Q: What does r²SCAN give for Rb2Zn3AcF12 (R-3m)?
A: The total magnetic moment per atom is 0.06 μB per atom.

Q: What does HSE give for LaNa₃O₃ (#148)?
A: The total magnetic moment per atom is 0.00 μB per atom.

Task: estimate the LDA result for VNi3AlGa (Pmm2) (on the lattice of TaNi3AlGa).
Answer: total magnetic moment per atom 0.00 μB per atom

Q: What does r2SCAN+U give for CoKF₄ (#63)?
A: The total magnetic moment per atom is 0.00 μB per atom.

Task: estimate the r²SCAN result for EuLaLiS₃ (#12).
Answer: total magnetic moment per atom 0.00 μB per atom

Q: What does LDA give for PbFe₅ (#123)?
A: The total magnetic moment per atom is 2.15 μB per atom.

Q: What does r²SCAN give for Co₈YLa₃P₈ (#123)?
A: The total magnetic moment per atom is 0.00 μB per atom.

Q: What does r²SCAN give for Al₃GaGd (#42)?
A: The total magnetic moment per atom is 1.46 μB per atom.

Q: What does r²SCAN give for Zr2Cr3Mn (C2/m)?
A: The total magnetic moment per atom is 0.00 μB per atom.

Q: What does r²SCAN give for Mn2Fe3Ge3 (Cmcm) (remark: the magnetic order is undecided)?
A: The total magnetic moment per atom is 1.64 μB per atom.

Task: estimate the GGA-PBEsol result for hcp cobalt (#194) (spins 90° spiral).
Answer: total magnetic moment per atom 0.00 μB per atom
Measurements on Co (P63/mmc) find a saturation moment per atom of 1.72 μB (extrapolated to 0 K).

Task: estimate the r2SCAN+U result for Mg2FeRuO6 (R3).
Answer: total magnetic moment per atom 0.20 μB per atom

Task: estimate the r²SCAN result for Rh₃CaB₂ (#191).
Answer: total magnetic moment per atom 0.00 μB per atom

Q: What does r²SCAN give for NaPF6 (Fm-3m)?
A: The total magnetic moment per atom is 0.00 μB per atom.

Q: What does r²SCAN give for Ti₃ScN₄ (#166)?
A: The total magnetic moment per atom is 0.00 μB per atom.

Task: estimate the r²SCAN result for PuGe₂ (#15) (+0.75% uniaxial strain along [001]).
Answer: total magnetic moment per atom 0.00 μB per atom

Task: estimate the r²SCAN result for NiCo₂ (#12).
Answer: total magnetic moment per atom 1.45 μB per atom

Q: What does OFR2 give for Ni2CoTaO6 (R3)?
A: The total magnetic moment per atom is 0.40 μB per atom.

Q: What does r²SCAN give for AlHf₂Sc₂ (#63)?
A: The total magnetic moment per atom is 0.00 μB per atom.

Q: What does r2SCAN+rVV10 give for SnGaZnSb₃ (#20)?
A: The total magnetic moment per atom is 0.00 μB per atom.

Q: What does HSE06+D3 give for Al₂CdTe₄ (#166)?
A: The total magnetic moment per atom is 0.00 μB per atom.

Task: estimate the r2SCAN+rVV10 result for MnCrAsF (#59) (remark: the magnetic order is undecided).
Answer: total magnetic moment per atom 0.00 μB per atom

Task: estimate the r²SCAN result for LaSr₂N₂ (#166).
Answer: total magnetic moment per atom 0.00 μB per atom

Task: estimate the HSE result for PbCoCu₂Se₄ (#42).
Answer: total magnetic moment per atom 0.34 μB per atom